We ran r2SCAN meta-GGA on GdMn2H6 (space group F-43m) and found that its volume of the unit cell is 300.2 Å³, its number of formula units Z is 4 and its volume per atom is 8.340 Å³.
We ran HSE06 hybrid DFT on monoclinic FePTe (space group P21/c) and found that its volume of the unit cell is 195.0 Å³ and its number of formula units Z is 4.
We ran DFT (PBEsol) on tetragonal Pd4S (space group P-421c) and found that its volume of the unit cell (Z = 2) is 144.3 Å³ and its volume per atom is 14.43 Å³.
When SnGe2As3 (space group Cm) is calculated with optB86b-vdW, the volume of the unit cell (24 atoms) is 606.0 Å³.
When monoclinic AsBa2BiH2Mg2 (space group P21/m) is calculated with MS-PBEl, the volume of the unit cell (16 atoms) is 408.5 Å³.
We ran rev-vdW-DF2 on monoclinic Ga6SSe5 (space group Cm) and found that its volume of the unit cell (24 atoms) is 585.9 Å³.
We ran r2SCAN+rVV10 on tetragonal BO4W (space group I-4) and found that its volume of the unit cell is 176.9 Å³ and its number of formula units Z is 2.
When L12 Rh3Ta is calculated with r2SCAN meta-GGA, the volume of the unit cell is 57.69 Å³, the number of formula units Z is 1 and the volume per atom is 14.42 Å³.
We ran DFT-LDA on hexagonal AlI3O9 (space group P63) and found that its volume of the unit cell (Z = 2) is 333.8 Å³.
We ran DFT (PBE) on tetragonal B4DyOs4 (space group P42/n) and found that its volume of the unit cell (Z = 2) is 228.4 Å³.
We ran DFT (PBEsol) on tetragonal Au2BaGaMg (space group I-4m2) and found that its volume of the unit cell is 232.9 Å³ and its number of formula units Z is 2.
When Gd2CoOs3Ge4 (space group P-4m2) is calculated with r2SCAN meta-GGA, the volume of the unit cell is 174.4 Å³, the number of formula units Z is 1 and the volume per atom is 17.44 Å³.